First-principles data

Compound & Symmetry & System & Method & Remark & Total magnetic moment per atom [Bohr magnetons per atom] \\
\hline
Cr2RhIr & Pmmm & - & r2SCAN & - & 0.00 \\
Nb2V3Mo2 & R-3m & - & r2SCAN & - & 0.00 \\
cubic RuO4 & - & - & r2SCAN & - & 0.00 \\
AgCrP2Se6 & C2 & - & r²SCAN+rVV10 & the magnetic order is undecided & 0.30 \\
AgInSeS & I212121 & - & HSEsol & - & 0.00 \\
Y2In3N5 & R3m & - & r2SCAN & - & 0.00 \\
Ti6V2FePt3N3 & C2/m & - & PBEsol & doubtful: it relaxed to a cell whose proportions differ from the given one's by over 8% & 0.14 \\
Ge-fresnoite (Ba2TiGe2O8) & P4bm & - & r2SCAN & - & 0.00 \\
ZnMn3(P2O7)2 & P21/c & - & r²SCAN+U & - & 0.23 \\
Ag2InGaO4 & P-3m1 & - & r²SCANh & - & 0.00 \\
RbMnPS4 & I4/mcm & - & r²SCAN+rVV10 & - & 0.00 \\
TiVCr2N4 & Pmmm & pressurized to 4 GPa & LAK & - & 0.69 \\
TlMnInF6 & P-31c & - & r²SCAN+U & - & 0.56 \\
RbCdAs & P4/nmm & - & r²SCAN+rVV10 & - & 0.00 \\
HfPtSn & F-43m & - & r2SCAN & - & 0.00 \\
VSn2PtSe8 & P-3m1 & - & r²SCAN+SOC & - & 0.09 \\